Calculated properties

BiCuOTe (P4/nmm), holes by HSE06 + spin-orbit coupling => Seebeck coefficient at 600 K (doping 1e+18 per cm³) -33 μV/K, Seebeck coefficient at 600 K (doping 1e+19 per cm³) 133 μV/K, Seebeck coefficient at 600 K (doping 1e+20 per cm³) 257 μV/K, Seebeck coefficient at 600 K (doping 1e+21 per cm³) 98 μV/K